{"formula": "anti-ReO3 Cu3N", "case": "V_{Cu}, assuming phase equilibrium with the bulk decomposition products", "xc": "r2SCAN with HSE06 band edges", "formation energy with Fermi level at valence band top (charge 0) [eV]": 1.24, "formation energy with Fermi level at valence band top (charge -1) [eV]": 1.31}
{"formula": "As2SO6", "sg": "P21212", "case": "Cr on As's site, in the growth that favours it most", "xc": "r2SCAN+rVV10 with HSE06 band edges", "formation energy with Fermi level at valence band top (charge +1) [eV]": 1.27, "formation energy with Fermi level at valence band top (charge 0) [eV]": 2.24, "formation energy with Fermi level at valence band top (charge -1) [eV]": 5.74, "formation energy with Fermi level at valence band top (charge -2) [eV]": 10.62}
{"formula": "BiSbTe3", "sg": "R3m", "case": "Te_{Sb}, Δμ at the growth limit of lowest defect ΔHf", "xc": "r2SCAN+rVV10 with HSE06 band edges", "formation energy with Fermi level at valence band top (charge +1) [eV]": 0.29, "formation energy with Fermi level at valence band top (charge 0) [eV]": 0.75, "formation energy with Fermi level at valence band top (charge -1) [eV]": 1.20}
{"formula": "Ba5SnTe6", "sg": "C2/m", "case": "Sn_{Te}, Wyckoff position 4i (0.26, 0, 0.74), at the chemical potential limit that most favours the defect", "xc": "r2SCAN+rVV10 with HSE06 band edges", "remark": "further charges may be stable", "formation energy with Fermi level at valence band top (charge +2) [eV]": 0.71, "formation energy with Fermi level at valence band top (charge +1) [eV]": 1.92, "formation energy with Fermi level at valence band top (charge 0) [eV]": 2.96, "formation energy with Fermi level at valence band top (charge -1) [eV]": 4.34, "formation energy with Fermi level at valence band top (charge -2) [eV]": 5.99}
{"formula": "cubic In2Ge2O7", "case": "In_{Ge}, Δμ at the growth limit of lowest defect ΔHf", "xc": "r2SCAN with HSE06 band edges", "remark": "further charges may be stable", "formation energy with Fermi level at valence band top (charge +1) [eV]": 2.11, "formation energy with Fermi level at valence band top (charge 0) [eV]": 3.20, "formation energy with Fermi level at valence band top (charge -1) [eV]": 4.36}
{"formula": "titanite (CaTiSiO5)", "sg": "C2/c", "case": "Al_{Ti}, Δμ at the growth limit of lowest defect ΔHf", "xc": "r2SCAN with HSE06 band edges", "formation energy with Fermi level at valence band top (charge +2) [eV]": -0.66, "formation energy with Fermi level at valence band top (charge 0) [eV]": 1.45, "formation energy with Fermi level at valence band top (charge -1) [eV]": 2.67}
{"formula": "AgCoO2", "sg": "P63/mmc", "case": "Sr on Ag's site, site 2a at 0 0 0, in the growth that favours it most", "xc": "r2SCAN with HSE06 band edges", "remark": "further charges may be stable", "formation energy with Fermi level at valence band top (charge +1) [eV]": 2.05}
{"formula": "Ba5Se4S", "sg": "Immm", "case": "La_{Ba}, Wyckoff position 4i (0, 0, 0.4), at the chemical potential limit that most favours the defect", "xc": "r2SCAN+rVV10 with HSE06 band edges", "formation energy with Fermi level at valence band top (charge +1) [eV]": -2.28, "formation energy with Fermi level at valence band top (charge 0) [eV]": 0.52}
{"formula": "YAl7N8", "sg": "Cm", "case": "Y on Al's site, site 2a at 0.1 0 0.67, in the growth that favours it most", "xc": "r2SCAN with HSE06 band edges", "formation energy with Fermi level at valence band top (charge 0) [eV]": 1.09, "formation energy with Fermi level at valence band top (charge -1) [eV]": 5.99}
{"formula": "SnGeO4", "sg": "I41md", "case": "H_{i}, Δμ at the growth limit of lowest defect ΔHf", "xc": "r2SCAN with HSE06 band edges", "formation energy with Fermi level at valence band top (charge +1) [eV]": -1.80, "formation energy with Fermi level at valence band top (charge 0) [eV]": 1.24}
{"formula": "CaAgP", "sg": "P-62m", "case": "S_{P}, 2d (1/3, 2/3, z) with z = 0.5, growth limit where the defect's ΔHf is lowest", "xc": "r2SCAN with HSE06 band edges", "formation energy with Fermi level at valence band top (charge +1) [eV]": 1.44, "formation energy with Fermi level at valence band top (charge 0) [eV]": 1.59}
{"formula": "SrLaAgSe2S", "sg": "Cmcm", "case": "Y_{Sr}, Δμ at the growth limit of lowest defect ΔHf", "xc": "r2SCAN+rVV10 with HSE06 band edges", "formation energy with Fermi level at valence band top (charge +1) [eV]": 0.05, "formation energy with Fermi level at valence band top (charge 0) [eV]": 2.31}
{"formula": "NaTa3O8", "sg": "Ibam", "case": "N_{O}, 16k site at (0.19, 0.36, 0.3), growth conditions most favorable to the defect", "xc": "r2SCAN with HSE06 band edges", "remark": "further charges may be stable", "formation energy with Fermi level at valence band top (charge +3) [eV]": -2.89, "formation energy with Fermi level at valence band top (charge +2) [eV]": -1.11, "formation energy with Fermi level at valence band top (charge +1) [eV]": 0.72, "formation energy with Fermi level at valence band top (charge 0) [eV]": 2.62, "formation energy with Fermi level at valence band top (charge -1) [eV]": 4.33}
{"formula": "Bi6Ti3TeO18", "sg": "P1", "case": "Te vacancy, in the growth that favours it most", "xc": "r2SCAN with HSE06 band edges", "formation energy with Fermi level at valence band top (charge -4) [eV]": 12.49, "formation energy with Fermi level at valence band top (charge -6) [eV]": 15.36}
{"formula": "SrCa2P2", "sg": "P-3m1", "case": "La on Ca's site, in the growth that favours it most", "xc": "r2SCAN+rVV10 with HSE06 band edges", "remark": "further charges may be stable", "formation energy with Fermi level at valence band top (charge +1) [eV]": -1.08}
{"formula": "MgCdO2", "sg": "R3m", "case": "Li_{Mg}, Δμ at the growth limit of lowest defect ΔHf", "xc": "r2SCAN with HSE06 band edges", "remark": "further charges may be stable", "formation energy with Fermi level at valence band top (charge +1) [eV]": 1.55, "formation energy with Fermi level at valence band top (charge 0) [eV]": 1.31, "formation energy with Fermi level at valence band top (charge -1) [eV]": 2.09}
{"formula": "BaNbSbO6", "sg": "P-31c", "case": "N_{O}, Δμ at the growth limit of lowest defect ΔHf", "xc": "r2SCAN with HSE06 band edges", "formation energy with Fermi level at valence band top (charge +1) [eV]": 1.96, "formation energy with Fermi level at valence band top (charge 0) [eV]": 3.82, "formation energy with Fermi level at valence band top (charge -1) [eV]": 5.98}
{"formula": "Cs3Y(PO4)2", "sg": "P21", "case": "Mg_{Y}, 2a site, fractional coordinates 0.34, 0.79, 0.34, growth limit where the defect forms most readily", "xc": "r2SCAN with HSE06 band edges", "remark": "further charges may be stable", "formation energy with Fermi level at valence band top (charge 0) [eV]": 1.12, "formation energy with Fermi level at valence band top (charge -1) [eV]": 2.99}
{"formula": "zinc-blende InAs", "sg": "F-43m", "case": "N_{As}, Δμ at the growth limit of lowest defect ΔHf", "xc": "r2SCAN+rVV10 with HSE06 band edges", "formation energy with Fermi level at valence band top (charge 0) [eV]": 1.73, "formation energy with Fermi level at valence band top (charge -1) [eV]": 3.00}
{"formula": "wurtzite GaN", "sg": "P63mc", "case": "F on N's site, in the growth that favours it most", "xc": "r2SCAN with HSE06 band edges", "remark": "further charges may be stable", "formation energy with Fermi level at valence band top (charge +2) [eV]": -2.04, "formation energy with Fermi level at valence band top (charge 0) [eV]": 3.27}
{"formula": "trirutile ZnTa2O6", "case": "O_{i}, Δμ at the growth limit of lowest defect ΔHf", "xc": "r2SCAN with HSE06 band edges", "formation energy with Fermi level at valence band top (charge 0) [eV]": 2.88, "formation energy with Fermi level at valence band top (charge -1) [eV]": 5.43, "formation energy with Fermi level at valence band top (charge -2) [eV]": 7.81}
{"formula": "K3Na2SnP3", "sg": "Cmce", "case": "Sn_{Na}, Wyckoff 8d, x = 0.24, y = 0, z = 0, optimal growth conditions for forming this defect", "xc": "r2SCAN+rVV10 with HSE06 band edges", "formation energy with Fermi level at valence band top (charge +3) [eV]": -0.91, "formation energy with Fermi level at valence band top (charge +2) [eV]": -0.51, "formation energy with Fermi level at valence band top (charge +1) [eV]": 0.16, "formation energy with Fermi level at valence band top (charge 0) [eV]": 1.78, "formation energy with Fermi level at valence band top (charge -1) [eV]": 3.61}
{"formula": "C7H7LiO4", "sg": "P21/c", "case": "V_{H}, defect on 4e at 0.29, 0.58, 0.42, at the chemical potentials of the phases the host would decompose to", "xc": "r2SCAN+rVV10 with HSE06 band edges", "formation energy with Fermi level at valence band top (charge +1) [eV]": 2.61, "formation energy with Fermi level at valence band top (charge 0) [eV]": 2.29, "formation energy with Fermi level at valence band top (charge -1) [eV]": 4.03}
{"formula": "YCuSe2", "sg": "C2/m", "case": "Mg_{Cu}, Δμ at the growth limit of lowest defect ΔHf", "xc": "r2SCAN with HSE06 band edges", "formation energy with Fermi level at valence band top (charge +1) [eV]": 0.16, "formation energy with Fermi level at valence band top (charge 0) [eV]": 2.07}
{"formula": "Lu(SeO3)F", "sg": "P21/m", "case": "Hf_{Lu}, Δμ at the growth limit of lowest defect ΔHf", "xc": "r2SCAN with HSE06 band edges", "formation energy with Fermi level at valence band top (charge -1) [eV]": 5.49}
{"formula": "AgMg2InSe4", "sg": "Cm", "case": "Se vacancy, site 2a at 0.41 0 0.78, in the growth that favours it most", "xc": "r2SCAN+rVV10 with HSE06 band edges", "remark": "further charges may be stable", "formation energy with Fermi level at valence band top (charge +2) [eV]": 1.17, "formation energy with Fermi level at valence band top (charge 0) [eV]": 1.06}
{"formula": "ZrCuSiAs-type LaZnAsO", "case": "V_{Zn}, Δμ at the growth limit of lowest defect ΔHf", "xc": "r2SCAN with HSE06 band edges", "formation energy with Fermi level at valence band top (charge 0) [eV]": 1.39, "formation energy with Fermi level at valence band top (charge -1) [eV]": 1.41, "formation energy with Fermi level at valence band top (charge -2) [eV]": 1.47}
{"formula": "Bi2O2(SeO4)", "sg": "Ccce", "case": "O_{i}, assuming phase equilibrium with the bulk decomposition products", "xc": "r2SCAN with HSE06 band edges", "remark": "further charges may be stable", "formation energy with Fermi level at valence band top (charge 0) [eV]": 1.68, "formation energy with Fermi level at valence band top (charge -1) [eV]": 4.06, "formation energy with Fermi level at valence band top (charge -2) [eV]": 5.57}
{"formula": "c-BP", "case": "Si_{P}, Δμ at the growth limit of lowest defect ΔHf", "xc": "r2SCAN with HSE06 band edges", "formation energy with Fermi level at valence band top (charge 0) [eV]": 1.55, "formation energy with Fermi level at valence band top (charge -1) [eV]": 1.76}
{"formula": "MgZnSe2", "sg": "P3m1", "case": "H_{i}, Δμ at the growth limit of lowest defect ΔHf", "xc": "r2SCAN+rVV10 with HSE06 band edges", "formation energy with Fermi level at valence band top (charge +1) [eV]": 0.39, "formation energy with Fermi level at valence band top (charge -1) [eV]": 3.63}
{"formula": "AgNiSbS3", "sg": "P212121", "case": "Ni on Ag's site, in the growth that favours it most", "xc": "r2SCAN with HSE06 band edges", "remark": "further charges may be stable", "formation energy with Fermi level at valence band top (charge +1) [eV]": -0.54, "formation energy with Fermi level at valence band top (charge 0) [eV]": 0.33, "formation energy with Fermi level at valence band top (charge -1) [eV]": 1.73}
{"formula": "Cd4ZnS5", "sg": "R3m", "case": "Ho_{Cd}, 3a site, fractional coordinates 0, 0, 0, growth limit where the defect forms most readily", "xc": "r2SCAN with HSE06 band edges", "formation energy with Fermi level at valence band top (charge +1) [eV]": -0.85, "formation energy with Fermi level at valence band top (charge 0) [eV]": 1.32}